First-principles data

## NaGaBr4 in Pnma
r2SCAN+rVV10 results
distance to the convex hull: 0.0 meV per atom
energy of cohesion: 2.93 eV per atom
crystallographic density D_x: 3.69 g/cm3